compound, space group, case, functional, remark, result
Sr5Rh2Sb, "I4/mcm, tetragonal", -, r²SCAN, -, smallest rhodium–rhodium separation d_min 2.66 Å; NN Sr–Rh separation 3.13 Å; NN Sr–Sb separation 3.51 Å
Na2Mn2TaSe6, "C2/m, monoclinic", -, r²SCAN, -, average Bader volume of Na 9.7 Å^3; average Bader volume of Mn 11.8 Å^3; average Bader volume of Ta 13.2 Å^3; average Bader volume of Se 33.6 Å^3
calcium magnesium silicide, "Pnma, orthorhombic", -, r²SCAN, -, Ca RMS displacement per axis at 0 K 0.053 Å; Mg RMS displacement per axis at 0 K 0.059 Å; Si RMS displacement per axis at 0 K 0.054 Å
Pb5Sn2Se7, "P-1, triclinic", "Bi substituting for Sn, 1 of 4 replaced", PET-OMat-S (machine-learned potential), -, energy of substitution 0.40 eV
C10H10Cl4OTi2, P21/c, -, r²SCAN+rVV10, -, average volume per atom 13.1 Å³/atom
scandium sesquiselenide, "C2/m, monoclinic", "Al substituting for Sc, under growth conditions most conducive to the defect, on the 2a site at (0, 0, 0)", r²SCAN with HSE06 band edges, -, midgap formation energy 0.52 eV
PtCu5Ga2, "Pbam, orthorhombic", -, r²SCAN, -, number of electrons in occupied 5d states per Pt atom 9.1; DOS-weighted average of E − E_F over occupied Pt 5d states -3.95 eV; number of electrons in occupied 3d states per Cu atom 9.7; DOS-weighted average of E − E_F over occupied Cu 3d states -3.34 eV; number of electrons in occupied 4s states per Ga atom 1.3; DOS-weighted average of E − E_F over occupied Ga 4s states -7.32 eV
Sc18Co8Ga4GeSi, "P4/mmm, tetragonal", neutral Sc vacancy defect, r²SCAN, -, vacancy-induced change in total magnetic moment -2.69 μ_B
Zr5SnSi2, "I4/mcm, tetragonal", -, r²SCAN, -, Im ε_inter at ħω = 3 eV 12; Im ε_inter at ħω = 5 eV 9.3
Ni6PdPt, "P4/mmm, tetragonal", -, r²SCAN, -, computed band gap in the presence of spin-orbit coupling 0.00 eV
Sr(OH)2·H2O, "Pmc2_1, orthorhombic", -, r²SCAN+rVV10, -, elastic constant C44 15.5 GPa; elastic constant C55 27.0 GPa; elastic constant C66 29.9 GPa
As2O5, P212121, "C on O's site, site 4a at 0.21 0.22 0.25, in equilibrium with the phases into which the crystal would decompose", r²SCAN with HSE06 band edges, further charges may be stable, midgap formation energy 4.71 eV
Sc3Pd12Zn, P4/mmm, -, r²SCAN, -, unscreened Drude ħω_p 4.09 eV; lowest of the three principal unscreened plasma energies 3.24 eV; lowest volume plasmon energy E_p 9.14 eV; α_s (opaque sample) 43 %; T_vis of a 10 nm film 13 %; hyperbolic window width 0.00 eV
V2O5, Pnma, interstitial Li, r²SCAN+rVV10 with HSE06 band edges, further charges may be stable, 300 K emission peak width (FWHM) for capture of a VBM hole by the 0 charge state 0.43 eV
"amorphous SiO2–Y2O3 (91.9 mol% SiO2, 8.1 mol% Y2O3)", -, -, r²SCAN+rVV10, a learned potential made the glass, ε_∞ 2.42; ε(0) 5.84
Hf3TiC4, "P4/mmm, tetragonal", -, PET-MAD-S 1.6 (machine-learned potential), -, formation energy from the elements -1.07 eV per atom
Ti5CuAl4, P4/mmm, "neutral Al vacancy (site 1 of 2), 40-atom cell", r²SCAN, -, average outward displacement of the defect's nearest neighbors -0.011 Å; largest atomic shift in the host crystal 0.057 Å
CaGdAgS3, "C2/m, monoclinic", -, r²SCAN, -, AFM ordering temperature (T_N) 3.1 K; magnetic transition temperature (MFA) 8.9 K; Weiss temperature -8.9 K; magnon bandwidth 0.66 meV; maximum spin-wave velocity 0.40 km s⁻¹
orthorhombic ZrSi2(010)/cubic CdS(100), -, -, r²SCAN+rVV10, -, shortest film–substrate distance 2.48 Å; interface dipole potential -0.75 eV
CsCl-type cobalt monosilicide, -, -, r²SCAN, -, local magnetic moment on Co 0.97 μ_B
MnFe2Co, I4/mmm, -, r²SCAN, -, average Mn Bader charge 0.43 e; average Fe Bader charge -0.01 e; average Co Bader charge -0.41 e
NaBa2Cu3S5, "C2/m, monoclinic", -, revPBE, -, formation energy from the elements -0.96 eV per atom
CrNi2In, "Pm-3m, cubic", -, MACE-MPA-0 (machine-learned potential), without LO-TO splitting, ω_max(Γ) 272 cm⁻¹
Sc2CoPtC, P4/mmm, -, r²SCAN, -, Im ε_inter at ħω = 0.5 eV 27; Im ε_inter at ħω = 0.75 eV 18; Im ε_inter at ħω = 1 eV 17; Im ε_inter at ħω = 1.25 eV 23; Im ε_inter at ħω = 1.5 eV 27; Im ε_inter at ħω = 2 eV 16
NbRh2Al3, "P4/mmm, tetragonal", -, PET-OMat-S (machine-learned potential), -, minimum optical phonon frequency ω_min at the Γ point (imaginary modes negative) 106.7 cm⁻¹
Hf2Cr3Ir, "P6_3/mmc, hexagonal", -, r²SCAN+SOC, -, Hf orbital moment for magnetization along [210] 0.001 μ_B; Cr orbital moment for magnetization along [210] -0.037 μ_B; Cr orbital magnetic moment (spin quantization axis along c) -0.036 μ_B; Ir orbital magnetic moment (spin quantization axis along c) 0.010 μ_B
Y3Rh2Si4, C2/m, -, r²SCAN, -, bulk modulus 116 GPa
MnNb3O6, C2/m, -, r²SCAN, -, NN Nb–O separation 2.00 Å; NN Mn–O separation 2.22 Å
Rb2KVI6, "R-3, rhombohedral", -, r²SCAN+U+rVV10, -, V_zz(I) 30.6 ×10²¹ V/m²; η of the EFG at I 0.26; magnitude of e²qQ/h at the I site 509 MHz; max. NQR freq. (I) 151 MHz
Ti2Pt2Pd, P4/mbm, "(100) surface, 7.3 Å film", r²SCAN+SOC, -, work function 4.42 eV
Cu3RhF9, "Cc, monoclinic", -, r²SCAN, -, E above hull 118 meV per atom; cohesive energy 3.63 eV per atom; ρ_calc 4.73 g/cm3
MgRh2Sn, "P4/mmm, tetragonal", -, r²SCAN, -, average Bader volume of Mg 5.1 Å^3; average Bader volume of Rh 20.3 Å^3; average Bader volume of Sn 16.5 Å^3